{"formula": "CaGeF₆", "sg": "R3̄, No. 148", "xc": "r2SCAN meta-GGA", "unit cell volume (hexagonal axes, Z = 3) [Å³]": 340.8}